crystal; space group; functional; MLIP-predicted specific heat at constant pressure at 300 K [J/(mol K)]
Al2Ru3Ce2La3; I213; a learned potential, quasi-harmonic to first order, at constant pressure, on a structure that the potential relaxed and DFT didn't; 241
Ir3Ti2Zr3H; P63/mcm; a learned potential, quasi-harmonic to first order, at constant pressure, on a structure that the potential relaxed and DFT didn't; 202.5
V2Zr3Ge3B; P63/mcm; a learned potential, quasi-harmonic to first order, at constant pressure, on a structure that the potential relaxed and DFT didn't; 200.7
Pd2HoGe; Pnma; a learned potential, quasi-harmonic to first order, at constant pressure, on a structure that the potential relaxed and DFT didn't; 98.0
ZnSm2Ge2; P4/mbm; a learned potential, quasi-harmonic to first order, at constant pressure, on a structure that the potential relaxed and DFT didn't; 124.5
Ag2Ca2SbAs; P3m1; a learned potential, quasi-harmonic to first order, at constant pressure, on a structure that the potential relaxed and DFT didn't; 152.4
Sc2W3Si4; P21/c; a learned potential, quasi-harmonic to first order, at constant pressure, on a structure that the potential relaxed and DFT didn't; 196.2
Cs4I3Cl; P4/mmm; a learned potential, quasi-harmonic to first order, at constant pressure, on a structure that the potential relaxed and DFT didn't; 214.4